Simulation summary

| Crystal | Space group | Case | Functional | Remark | Result |
|---|---|---|---|---|---|
| Fe$_{6}$Al$_{5}$ | C2/m | - | r2SCAN meta-GGA | - | ρλ figure of merit along the worst transport axis 22.1 ×10⁻¹⁶ Ω m²; degree of transport spin polarisation 76 % |
| La$_{4}$Y$_{3}$AlO$_{12}$ | P$\bar{1}$ | (100) biaxial strain, ε = +1.2% | r2SCAN meta-GGA | - | strain-induced change in total energy 2.549 meV/atom; average of the two in-plane principal stresses (tension taken as positive) 2.572 GPa |
| HfCo$_{3}$B | Pm$\bar{3}$m | - | r2SCAN meta-GGA | - | unsigned quadrupole coupling constant (QCC) of Co 13.7 MHz; highest zero-field quadrupole resonance frequency of the Co nuclei 2.82 MHz; zz component of the B electric-field-gradient tensor in its principal axis system 0.14 ×10²¹ V/m²; EFG asymmetry parameter η at the B site 0.00; unsigned quadrupole coupling constant (QCC) of B 0.134 MHz; highest zero-field quadrupole resonance frequency of the B nuclei 0.067 MHz |
| C$_{3}$H$_{9}$AsN$_{6}$O$_{4}$ | P$\bar{1}$ | - | r2SCAN+rVV10 | - | E$_{hull}$ 53 meV/atom; crystal binding energy relative to isolated atoms 4.37 eV per atom; volumetric mass density 2.07 g/cm3 |
| Ca$_{2}$GeO$_{4}$ (calcium orthogermanate) | Pbca | - | HSE06 hybrid DFT | - | calculated direct band gap 5.23 eV |
| Ca$_{3}$Ga$_{4}$O$_{9}$ | Cmm2 | - | GW (G0W0@r2SCAN) | - | calculated direct band gap 5.35 eV; renormalisation factor Z at the valence-band maximum 0.77; QP weight at the CBM 0.84; calculated E$_{g}$ (with SOC) 5.35 eV; calculated smallest same-k valence-to-conduction gap with SOC 5.35 eV |
| LiMnVF$_{6}$ | P4$_{2}$nm | - | r2SCAN+U | - | mean vibrational wavenumber of the Li sublattice 302 cm^-1; mean vibrational wavenumber of the Mn sublattice 200 cm^-1; mean vibrational wavenumber of the V sublattice 322 cm^-1; mean vibrational wavenumber of the F sublattice 283 cm^-1 |
| La4SbP2Se | P2/m | - | r2SCAN+rVV10 | - | ρλ figure of merit along the worst transport axis 31.9 ×10⁻¹⁶ Ω m² |
| beta-tellurium dioxide | Pbca | Nb-on-Te substitution (Nb$_{Te}$) | DD-RSH-CAM | further charges may be stable | (+/−) level relative to the valence band maximum 2.93 eV; (+/−) level's depth below the conduction band minimum 1.12 eV |
| C$_{22}$H$_{26}$N$_{4}$O$_{2}$S$_{2}$ | P$\bar{1}$ | - | r2SCAN+rVV10 | - | electron m* at 5° relative to the a axis 2.3 m0; effective mass of electrons (19° from the normal to the a–c plane) 13 m0 |
| langasite-type Ca$_{3}$Al$_{3}$NbSi$_{2}$O$_{14}$ | - | F-on-O substitution (F$_{O}$), 2d site at (1/3, 2/3, 0.78) | DD-RSH-CAM | further charges may be stable | (+/0) level relative to the valence band maximum 5.90 eV; (+/0) level's depth below the conduction band minimum 1.78 eV |
| crednerite CuMnO$_{2}$ | - | gap: own, wavelength: 248, period: 100, width: 30, height: 150 | r2SCAN+U, with independent particles | - | refractive index n of the film at 248 nm 2.36; 248 nm k value of the film 1.48 |
| Fddd InOF(101) on F-43m AlSb(110) | - | - | r2SCAN+rVV10 with HSE06 band edges | - | valence band offset of InOF with respect to AlSb -3.29 eV; conduction band offset of InOF with respect to AlSb -1.70 eV |
| Rb$_{2}$NbBr$_{5}$Cl | I4mm | - | r2SCAN+rVV10 | - | ΔH$_{f}$ -1.61 eV per atom |
| Sr2YSbO6 | P21/c | - | r2SCAN meta-GGA | - | mean vibrational wavenumber of the Sr sublattice 129 cm^-1; mean vibrational wavenumber of the Y sublattice 211 cm^-1; mean vibrational wavenumber of the Sb sublattice 249 cm^-1; mean vibrational wavenumber of the O sublattice 401 cm^-1 |
| Y$_{3}$Co$_{2}$Ni$_{7}$ | R$\bar{3}$m | - | r2SCAN meta-GGA | - | average Bader charge of Y 1.57 e; average Bader charge of Co -0.19 e; average Bader charge of Ni -0.62 e |
| Cs$_{2}$Na$_{3}$LiF$_{6}$ | C2 | - | HSE06+BSE | - | E$_{B}$ of the lowest-lying direct exciton 1.685 eV; lowest dipole-allowed exciton energy 6.439 eV; n(589 nm) with excitonic effects 1.513 |
| Hf3Se2 | I4/mmm | - | r2SCAN+rVV10 | - | average QTAIM atomic volume of Hf 17.9 Å3; average QTAIM atomic volume of Se 25.9 Å3 |
| CsNiPO$_{4}$·6H$_{2}$O | F$\bar{4}$3m | - | r2SCAN+U | - | electron effective mass 6.60 m0 |
| WCuAl | P3112 | (0001) surface, 10.6 Å film | HSE06 hybrid DFT | doubtful: it includes the strain energy of another functional's geometry | specific surface energy 1.77 J/m² |
| Ba$_{2}$YAlS$_{5}$ | Cmc2$_{1}$ | - | r2SCAN+rVV10 shifted to the HSE06 gap | - | refractive index in the long-wavelength limit 2.21; clamped-ion dielectric permittivity ε(∞) 4.91; refractive index n (λ = 589 nm) 2.30; zero-frequency electronic birefringence Δn(0) 0.037; 589 nm birefringence 0.043; Abbe number V$_{d}$ 18 |
| D019 WCo$_{3}$ | P6$_{3}$/mmc | under uniaxial strain of -3% in the [0001] direction | WC | - | density of states within about 0.2 eV of the Fermi energy 0.983 states/eV per atom; largest on-site spin moment 0.000 μ_B |
| TiTa3B4 | Pmm2 | - | r2SCAN meta-GGA | - | Fermi-level density of states g(E$_{F}$) in the presence of SOC 0.22 per eV per atom; cohesion energy calculated with SO coupling 7.40 eV per atom |
| Sn$_{2}$GeSi | Pmm2 | (001) biaxial strain, ε = +0.75% | r2SCAN+D3(BJ) | - | density of states within about 0.2 eV of the Fermi energy 0.034 states/eV per atom; strain-induced change in total energy 0.976 meV/atom; average of the two in-plane principal stresses (tension taken as positive) 0.743 GPa |